DFT results

Formula, Symmetry, System, Functional, Remark, Result
ordered In₀.₅Ga₀.₅O, "R3̄m, #166", "(112̄0) slab, slab thickness = 9.0 Å", HISS, -, surface electron affinity 4.03 eV
Cd₂HgMgSSe₃, "Pm, #6", -, HISS, -, computed band gap 1.90 eV
LiCeZrS4, Imma, -, r2SCAN, -, plasma frequency 0.63 eV; rms Fermi velocity 1.16 ×10⁵ m/s; resistivity times mean free path 256 ×10⁻¹⁶ Ω m²; lowest plasma frequency 0.39 eV; highest plasma frequency 0.87 eV; resistivity times mean free path along best axis 172 ×10⁻¹⁶ Ω m²
Cu2CdSnSe2S2, Fmm2, "interstitial H, in the growth that favours it most", r2SCAN with HSE06 band edges, -, formation energy with Fermi level at valence band top (charge +1) 0.82 eV; formation energy with Fermi level at valence band top (charge 0) 1.67 eV; formation energy with Fermi level at valence band top (charge -1) 2.76 eV
In₂HfF₁₁, "Ibam, #72", -, r2SCAN, -, electron density of states mass 13 m_e; effective density of conduction states at 300 K 1.2e+21 per cm³; distance to the next conduction band of its spin 0.00 eV; distance to the conduction bottom of the other spin 4.26 eV; hole mass 12 m_e; hole density of states mass 5.7 m_e
ZnNi2AsO6, P1, -, r2SCAN+U and HSE06, signs depend on the cell's orientation, piezoelectric stress coefficient (e31) -0.77 C/m²; piezoelectric stress coefficient (e32) -0.76 C/m²; piezoelectric stress coefficient (e33) -0.41 C/m²; piezoelectric stress coefficient (e34) -0.21 C/m²; piezoelectric stress coefficient (e35) -0.03 C/m²; piezoelectric stress coefficient (e36) 0.00 C/m²
AuGaSe2, Cc, -, HSE06, -, computed band gap 1.83 eV
Mn2Al3In, Fmmm, -, HSE06, -, computed band gap 0.00 eV